DFT results

- Cr8Rh (No. 139): r2SCAN cell volume V 237.6 Å³, number of formula units Z 2, volume per atom 13.20 Å³